Simulation summary

DFT-PBEsol gives cubic Rb2LiAsF6 [Fm-3m, #225] (uniaxially strained by -1.2% along [001]) (remark: doubtful) a reciprocal of the direction-averaged inverse hole effective mass of 2.429 m_0. DFT-r2SCAN gives tetragonal Cu2In9N8 [I-4m2, #119] a density of 7.02 g/cm3, an energy above the convex hull of competing phases of 69 meV/atom, a cohesive energy (E_coh) of 3.58 eV/atom and a density of states at the Fermi level of 0.15 per eV per atom. r²SCAN+rVV10 and r²SCAN predicts that orthorhombic TiGeSe4 [Cmc2_1, #36] has a square of the largest thickness-shear coupling factor k of 1.5 %, a maximum e_31,f of 0.15 C m⁻² and a max. energy harvesting FoM of 0.26 GPa. DFT-HSE06 gives In substituting for Mg in SrCa2MgAu4 [R-3m] (1 in 4) a density of electronic states g(E) within roughly 0.4 eV on either side of the Fermi level of 0.415 states/eV per atom.